Y2Pt6Ge (C2/m, #12)
functional: the bands' velocities (r2SCAN, with PBEsol's spin-orbit correction)
Drude plasma frequency from r2SCAN, SOC-corrected where applicable: 3.21 eV

RbMg4P2As (P4/mmm, #123), uniaxial [100] strain of +3.6%
functional: LDA
min. optical phonon freq. at Γ (imag. as negative): 27.64 cm^-1

wurtzite-stannite Cu2CdSiS4
functional: r2SCAN
refractive index n_a (E ∥ a): 2.569
refractive index n_b (E ∥ b): 2.579
refractive index for polarisation parallel to the c-axis: 2.638

Mo3W on amorphous HfO2
functional: r2SCAN with HSE06 band edges
remark: a learned potential made the glass; doubtful
E_F − E_v at the interface: 3.997 eV

Co2N (Pnnm, #58)
functional: revTPSS
DOS near E_F (about ±0.2 eV): 0.867 states/eV per atom

RbK2P (P4/mmm, #123), P4/mmm ordered phase, 33% dissimilar pairs
functional: HSE06
DOS near E_F (about ±0.4 eV): 0.547 states/eV per atom

TaNi14Zn (P4/mmm, #123)
functional: r2SCAN + spin-orbit coupling
magnetocrystalline anisotropy constant: 0.068 MJ/m³
MAE: 0.0063 meV per magnetic atom
magnetization due to electron spin: 0.47 T

Nb3TeI7 (P3m1, #156), missing tellurium atom (V(Te)), in equilibrium with the competing phases the host would decompose into
functional: r2SCAN+rVV10 with HSE06 band edges
formation energy in the +1 charge state with the Fermi level at the valence band maximum: 2.11 eV
formation energy in the 0 charge state with the Fermi level at the valence band maximum: 2.47 eV
formation energy in the -1 charge state with the Fermi level at the valence band maximum: 3.54 eV

CuCdAlS3 (Cm, #8)
functional: r2SCAN
modulus of elasticity in shear: 28 GPa
Young's modulus: 74 GPa

ScAlO3 (P6_3/mmc, #194)
functional: r2SCAN+U
theoretical density: 3.85 g/cm^3
observed: ScAlO3 (perovskite, Pnma): density 4.28 g/cm³

AuBi2 (P-3m1, #164)
functional: r2SCAN+rVV10
charge-current spin polarization P_j (majority spin positive): 0.00 %
rms electron velocity at the Fermi level: 11.45 10⁵ m/s
lowest plasma frequency ω_p along any direction: 6.66 eV
resistivity–MFP product: 10.6 10⁻¹⁶ Ω m²
ρ_0λ along the optimal transport axis: 9.8 10⁻¹⁶ Ω m²
ρλ along the worst axis: 12.7 10⁻¹⁶ Ω m²

Ge13SiC2 (P1, #1)
functional: PBEsol0
remark: doubtful
calculated largest energy gap near the Fermi level: 0.472 eV
calculated HOMO-LUMO energy gap ΔE_HL: 0.472 eV